{"compound": "Mn2Ca2O7", "space_group": "P-1", "method": "r2SCAN+U", "stiffness coefficient c44 [GPa]": 26.7, "stiffness coefficient c55 [GPa]": 50.0, "stiffness coefficient c66 [GPa]": 39.6, "stiffness coefficient c14 [GPa]": -4.0, "stiffness coefficient c15 [GPa]": -21.2, "stiffness coefficient c16 [GPa]": -26.4}
{"compound": "SbAsTe3(201) surface", "space_group": "C2/m", "system": "Te termination above Te and As", "method": "r2SCAN+rVV10", "mean of the two principal surface stresses (tension positive) [N/m]": 0.3}
{"compound": "NbGa3(112) [I4/mmm] on AlInN2(010) [Pmc21] [wurtzite (10-10)]", "method": "r2SCAN+rVV10", "remark": "this method failed a lab check: work of separation", "work of interfacial separation [J/m^2]": 2.08}
{"compound": "NbTaLa2O2N4", "space_group": "Pmn21", "method": "HSE06 hybrid DFT", "calculated Eg^dir [eV]": 2.11, "calculated E_gap with SO coupling [eV]": 2.10, "ρ [g/cm^3]": 8.00, "decomposition energy ΔEd (compound minus competing phases) [meV atom⁻¹]": 13}
{"compound": "CaPbTi2O6", "space_group": "Pmm2", "method": "DFT-LDA", "calculated band gap [eV]": 2.34}
{"compound": "orthorhombic ZnSiN2", "space_group": "Pna21", "method": "r2SCAN meta-GGA", "specific heat c at T = 300 K [J/g·K]": 0.523}
{"compound": "LuTlTe2", "space_group": "R-3m", "system": "Lu_{Tl} center", "method": "HSE06 hybrid DFT", "remark": "further charges may be stable", "(2+/+) level relative to the valence band maximum [eV]": 0.90, "(2+/+) level's depth below the conduction band minimum [eV]": 0.06, "(+/0) level relative to the valence band maximum [eV]": 0.95, "(+/0) level's depth below the conduction band minimum [eV]": 0.01}
{"compound": "ThPd2La4Te8", "space_group": "Pm", "method": "r2SCAN+rVV10", "bulk modulus B [GPa]": 53}